r²SCAN+D3(BJ) predicts that 1T-platinum disulphide in P3̄m1 has a conventional cell volume of 55.60 Å³ and a number of atoms in the cell of 3.

DFT (r2SCAN) predicts that Ga₅In₂N₇ in I4̄m2 has a conventional cell volume of 349.4 Å³ and a number of atoms in the cell of 28.

DFT (PBEsol) predicts that Ge₄Ni₄Zr₃ in Immm has a conventional cell volume of 323.9 Å³ and a number of formula units Z of 2.

HISS gives AlF₆Y in Fm3̄m a conventional cell volume of 500.9 Å³ and a number of atoms in the cell of 32.

DFT (r2SCAN) gives IK₃O₅ in P4/nmm a conventional cell volume of 315.4 Å³, a number of formula units Z of 2 and a volume per atom of 17.52 Å³.

DFT (PBEsol) predicts that Ag₂MnSn in Fm3̄m has a conventional cell volume (16 atoms) of 282.3 Å³ and a volume per atom of 17.64 Å³.

PET-MAD-S 1.6 (machine-learned potential) gives SrSn2As2 in R-3m a conventional cell volume (hexagonal axes, 15 atoms) of 422.5 Å³.

DFT (r2SCAN) predicts that MgCuZn in I4mm has a conventional cell volume of 89.00 Å³ and a number of formula units Z of 2.

DFT (r2SCAN) gives As₄Ir₄Se₃Te in R3 a conventional cell volume (hexagonal axes) of 659.8 Å³ and a number of atoms in the cell of 36.

hybrid DFT (HSE06) predicts that potassium lanthanum sulfide in R3̄m has a conventional cell volume (hexagonal axes, Z = 3) of 350.0 Å³.

mBEEF gives Al₂CS in P4̄m2 a conventional cell volume of 60.28 Å³, a number of formula units Z of 1 and a volume per atom of 15.07 Å³.

DFT (PBEsol) gives CaPd2As2 in I4/mmm a conventional cell volume (10 atoms) of 185.8 Å³.

DFT (PBE) predicts that Sc2As in P4/nmm has a conventional cell volume of 120.0 Å³ and a number of atoms in the cell of 6.

DFT (PBE) gives dicobalt carbide in P4₂/mnm a conventional cell volume of 55.80 Å³ and a number of formula units Z of 2.

DFT (r2SCAN) gives BaKO₆Ta₂ in Fm3̄m a conventional cell volume of 530.2 Å³, a number of formula units Z of 4 and a volume per atom of 13.26 Å³.

DFT (LDA) predicts that trilithium antimonide in Immm has a conventional cell volume (8 atoms) of 131.0 Å³ and a volume per atom of 16.38 Å³.

DFT (PBEsol) gives CuNb₄ in Fmmm a conventional cell volume of 327.7 Å³ and a number of formula units Z of 4.

r²SCAN+rVV10 predicts that CuTh2Te6 in P21/m has a conventional cell volume of 558.9 Å³ and a number of atoms in the cell of 18.

PET-OMat-S (machine-learned potential) gives wurtzite GaSb in P63mc a conventional cell volume of 120.2 Å³ and a number of atoms in the cell of 4.

r²SCAN+rVV10 gives AgLiO₄S in I4̄ a conventional cell volume (Z = 2) of 170.0 Å³.

r²SCAN-L gives Ga₃Rh in P4₂/mnm a conventional cell volume of 288.0 Å³ and a number of formula units Z of 4.

LAK gives Al₂InZr in P4/mmm a conventional cell volume of 77.42 Å³, a number of atoms in the cell of 4 and a volume per atom of 19.36 Å³.

SevenNet-l3i5 (machine-learned potential) predicts that β-lutetium disilicate has a conventional cell volume (Z = 2) of 279.4 Å³ and a volume per atom of 12.70 Å³.

PET-OMat-S (machine-learned potential) predicts that In₄N₅Y in I4̄m2 has a conventional cell volume of 331.1 Å³ and a number of atoms in the cell of 20.